Computed values

| formula | symmetry | case | functional | result | lab value |
|---|---|---|---|---|---|
| orthorhombic ordered ZnS$_{0.25}$Se$_{0.5}$Te$_{0.25}$ | Pmm2 | at 2 GPa | PBEsol | lowest ω$_{opt}$(Γ) (< 0 if imaginary) 54.12 cm-1 | - |
| calcium manganese carbide (Ca3MnC4) | C2/m, no. 12 | - | PBEsol | lowest ω$_{opt}$(Γ) (< 0 if imaginary) -33.06 cm-1 | - |
| RbICl2 | R-3m | - | LDA | lowest ω$_{opt}$(Γ) (< 0 if imaginary) 39.37 cm-1 | - |
| tetragonal europium iridium germanide EuIr$_{2}$Ge$_{2}$ | I4/mmm | - | r2SCAN | lowest ω$_{opt}$(Γ) (< 0 if imaginary) 99.75 cm-1 | - |
| ferroelectric NbLiO$_{3}$ | R3c | (11$\bar{2}$0) biaxial strain, ε = +1% | PET-OMat-S (machine-learned potential) | lowest ω$_{opt}$(Γ) (< 0 if imaginary) 143.6 cm-1 | - |
| trigonal ordered In$_{0.5}$Ga$_{0.5}$Se | P3m1 | at 0.5 GPa | r2SCAN+D3(BJ) | lowest ω$_{opt}$(Γ) (< 0 if imaginary) 20.10 cm-1 | - |
| tetragonal barium sulfide BaS$_{3}$ | P$\bar{4}$2$_{1}$m | - | PBEsol | lowest ω$_{opt}$(Γ) (< 0 if imaginary) 77.54 cm-1; one-third of the trace of the high-frequency dielectric tensor 6.738; polarization-averaged long-wavelength refractive index 2.596 | - |
| tetragonal gallium aluminum nitride Ga$_{6}$AlN$_{7}$ | I$\bar{4}$m2 | - | PET-OMat-S (machine-learned potential) | lowest ω$_{opt}$(Γ) (< 0 if imaginary) 97.30 cm-1; mean κ$_{lat}$ (T = 300 K) 104.5 W/m-K; lattice thermal conductivity κ$_{⊥}$ (normal to c) at 300 K 123.0 W/m-K; direction-averaged lattice contribution to the thermal conductivity at 300 K with every element isotopically pure 118.9 W/m-K | - |
| RuAuZn2 | P4/mmm | - | vdW-DF3-opt1 | lowest ω$_{opt}$(Γ) (< 0 if imaginary) 100.2 cm-1 | - |
| chalcopyrite ZnSiN$_{2}$ | - | at 15 GPa | r2SCAN | lowest ω$_{opt}$(Γ) (< 0 if imaginary) 189.9 cm-1; one-third of the trace of the high-frequency dielectric tensor 4.759; polarization-averaged long-wavelength refractive index 2.181; linear birefringence (e-ray index minus o-ray index) -0.030 | ZnSiN2 (Pna21): refractive index = 2.18 (film, at 676.4 nm, in the basal plane, TM guided mode, assumed to be n_y) |
| L10 CuPd | - | - | r2SCAN | lowest ω$_{opt}$(Γ) (< 0 if imaginary) 212.8 cm-1 | - |
| lonsdaleite-type Sn | - | - | PBEsol | lowest ω$_{opt}$(Γ) (< 0 if imaginary) 26.19 cm-1 | - |
| tetragonal Ru-Pd-Ni compound RuPdNi$_{2}$ | P4/mmm | constrained to the MnPdNi$_{2}$ lattice | PET-OMat-S (machine-learned potential) | lowest ω$_{opt}$(Γ) (< 0 if imaginary) 132.0 cm-1 | - |
| monoclinic ordered InP$_{0.4}$As$_{0.4}$Sb$_{0.2}$ | Cm | -0.8% strain applied along the [100] axis | PET-OMAD-S (machine-learned potential) | lowest ω$_{opt}$(Γ) (< 0 if imaginary) 39.91 cm-1 | - |
| triclinic ordered CuHgGaTe$_{0.5}$S$_{2.5}$ | P1 | - | PBEsol | lowest ω$_{opt}$(Γ) (< 0 if imaginary) 33.74 cm-1 | - |
| monoclinic ordered RbSi$_{0.5}$Ge$_{0.5}$H$_{3}$ | Pm | - | r2SCAN | lowest ω$_{opt}$(Γ) (< 0 if imaginary) 51.21 cm-1; one-third of the trace of the high-frequency dielectric tensor 3.317; polarization-averaged long-wavelength refractive index 1.821 | - |